r²SCAN predicts that L12 Mn3Sb(221) surface [Pm-3m, #221] has a work function of 3.92 eV. HSE06+SOC gives negative charge carriers (e⁻) in Zr2ON2 [P1, #1] a Seebeck coefficient at 600 K (doping 1e+18 per cm³) of -524 μV/K, a Seebeck coefficient at 600 K (doping 1e+19 per cm³) of -328 μV/K, a Seebeck coefficient at 600 K (doping 1e+20 per cm³) of -147 μV/K and a Seebeck coefficient at 600 K (doping 1e+21 per cm³) of -34 μV/K. r2SCAN with HSE06 band edges predicts that a N_i center in Zr3O3N2 [Cmcm, #63] (in the growth that favours it most) (remark: further charges may be stable) has a formation energy with Fermi level at valence band top (charge +3) of -0.98 eV, a formation energy with Fermi level at valence band top (charge +2) of 0.50 eV, a formation energy with Fermi level at valence band top (charge +1) of 1.76 eV, a formation energy with Fermi level at valence band top (charge 0) of 3.35 eV, a formation energy with Fermi level at valence band top (charge -1) of 5.33 eV and a formation energy with Fermi level at valence band top (charge -2) of 9.07 eV. r²SCAN gives Au2MnSn [P4/mmm, #123] a field gradient Vzz (Mn) of 0.72 ×10²¹ V/m², a field gradient's asymmetry (Mn) of 0.00, a quadrupole coupling size (Mn) of 5.75 MHz, a highest NQR line (Mn) of 1.73 MHz, a field gradient Vzz (Sn) of -13.9 ×10²¹ V/m² and a field gradient's asymmetry (Sn) of 0.00. r2SCAN+SOC predicts that Hf2Ni2GaBi [I-42d, #122] (remark: The undoped crystal's own electrons and holes change the coefficient by 10 μV/K or more up to 10¹⁹ per cm³ at 600 K and up to 10²⁰ at 900 K, and the second set's often at heavier doping and lower temperature too. Those values, of which some even have their sign reversed, hang on the gap, and on giving electrons and holes the same relaxation time. HSE06 gives these bands a gap of 0.42 eV) has a undoped Seebeck coefficient with scattering by density of states (300 K) of -497 μV/K, a undoped Seebeck coefficient with scattering by density of states (600 K) of -258 μV/K and a undoped Seebeck coefficient with scattering by density of states (900 K) of -190 μV/K. Boltzmann equation in PET-MAD, on a structure that the potential relaxed and DFT didn't predicts that Cs8Pb7SnO12 [R3, #146] (temperature: 300) has a share of the lattice thermal conductivity that is tunnelling between modes at 300 K by the Boltzmann equation in a learned potential of 25.79 %, a share of the heat-carrying phonons' scattering that is by four-phonon collisions at 300 K by the Boltzmann equation in a learned potential of 9.4 %, a free path beyond which half of the heat is carried at 300 K by the Boltzmann equation in a learned potential of 22.4 nm, a lattice thermal conductivity along a at 300 K by the Boltzmann equation in a learned potential of 0.81 W/(m K), a lattice thermal conductivity along b at 300 K by the Boltzmann equation in a learned potential of 0.81 W/(m K) and a lattice thermal conductivity along c at 300 K by the Boltzmann equation in a learned potential of 0.82 W/(m K). r2SCAN+rVV10 gives K3Bi2PuSe6 [C2/m, #12] a distance to the next valence band of its spin of 0.15 eV and a distance to the valence top of the other spin of 0.92 eV. r2SCAN+U predicts that CsMnPuF6 [P312, #149] has a formation energy of -3.43 eV/atom. r²SCAN predicts that ScFe2Si2 [I4/mmm] has a log moment slope with log volume of 0.82 and a hydrostatic bulk modulus of 132 GPa. r2SCAN+rVV10 with HSE06 band edges predicts that a Vac_In center in ScInS3 [Cmc2_1, #36] has a transition level above valence band (+3/+2) of 0.10 eV, a transition level below conduction band (+3/+2) of 2.58 eV, a transition level above valence band (+2/+1) of 0.20 eV, a transition level below conduction band (+2/+1) of 2.47 eV, a transition level above valence band (+1/-1) of 1.04 eV and a transition level below conduction band (+1/-1) of 1.63 eV. r2SCAN+U gives gamma′-divanadium pentoxide [Pnma, #62] (metal: Li, start: crystal) a capacity for Li of the first step of reduction of 147 mAh/g. r²SCAN predicts that a B_i center in Ta5Rh [C2/m, #12] has a binding energy of one added B atom of -0.08 eV, a volume that one added B atom takes up of 10.0 Å³ and a change of the cell's net moment with one B atom added of 0.00 μB. r²SCAN predicts that CeCuGe [P6_3/mmc, #194] has an electrons per atom (filled shells, Ge 4s) of 1.4, a band centre from the Fermi level (filled shells, Ge 4s) of -8.60 eV, an electrons per atom (filled shells, Ge 4p) of 3.3 and a band centre from the Fermi level (filled shells, Ge 4p) of -2.24 eV. Boltzmann equation in r2SCAN+U predicts that GaMoO3 [P63/mmc] (temperature: 300) (remark: without scattering by spins) has a mean lattice thermal conductivity at 300 K by the Boltzmann equation in r2SCAN+U of 51.19 W/(m K), a lattice thermal conductivity in r2SCAN+U at 300 K in the worst direction of 43.79 W/(m K) and a ratio of the lattice thermal conductivity in r2SCAN+U at 300 K in the best direction to that in the worst of 1.3. r2SCAN+U+rVV10 gives MnGa(AsF6)F6 [P1, #1] a barrier to sliding of 0.85 meV/Å² and a barrier to sliding, at the harder gap if there are two of 0.88 meV/Å². r²SCAN gives LaSbO3 [R3m] an elastic constant (C11) of 124 GPa, an elastic constant (C12) of 91.2 GPa, an elastic constant (C13) of 35.6 GPa, an elastic constant (C33) of 32.0 GPa, an elastic constant (C44) of 12.0 GPa and an elastic constant (C14) of 3.4 GPa.